First-principles data

AlGeP in #156
functional: PET-OMAD-S+D3(BJ) (machine-learned potential)
volume of the unit cell: 124.1 Å³
number of atoms in the cell: 6

HfSSe in #164
functional: PBE+D3(BJ)
unit cell volume (Z = 2): 137.2 Å³

Sc₃PdNi₂ in #123
functional: MACE-MPA-0 (machine-learned potential)
conventional cell volume (6 atoms): 100.0 Å³

Si₄Sn₃Ge in #1
functional: r2SCAN meta-GGA
unit-cell volume: 202.9 Å³
number of atoms in the cell: 8

InAl₂NAs₂ in #119
functional: SevenNet-0 (machine-learned potential)
cell volume V: 232.8 Å³
number of atoms in the cell: 12

W₂ZrMoTe₈ in #6
functional: PBE+D3(BJ)
volume of the unit cell (12 atoms): 299.9 Å³
volume per atom: 24.99 Å³

Ca₂YS₃ in #164
functional: optB88-vdW
unit cell volume (Z = 1): 133.2 Å³
volume per atom: 22.21 Å³

Zr₆RuInSi in #174
functional: r²SCAN+SOC
cell volume V: 187.7 Å³
number of atoms in the cell: 9

SrCaAl₄Po₈ in #89
functional: GGA-PBEsol
volume of the unit cell: 469.5 Å³
number of atoms in the cell: 14

BiB₃O₆ in #13
functional: r2SCAN meta-GGA
cell volume: 228.4 Å³
number of atoms in the cell: 20

beta-ZnP₂
functional: r²SCAN+rVV10
unit cell volume: 466.1 Å³
number of formula units Z: 8

LiCu2As in Fm-3m
functional: GGA-PBEsol
cell volume V (16 atoms): 202.6 Å³